DFT results

- La6XeO12 in R-3: r²SCAN+rVV10 mean electron effective mass 1.76 electron masses
- Li4NiOsO6 in C2: r²SCAN+U Neel temperature 137 K, mean field temperature 246 K, Curie Weiss temperature 123 K, magnon bandwidth 105 meV, fastest magnon speed 15 km/s, slowest magnon speed 1.9 km/s